r2SCAN+SOC predicts that a (100)-oriented surface of intermetallic ZrGa2Al (I-4m2) (7.7 Å film) has a density of states within about 0.2 eV of the Fermi level of 0.495 states/eV per atom.
r2SCAN+rVV10 gives C11H13NO3S (P-1) a volume of 9 Å³/atom.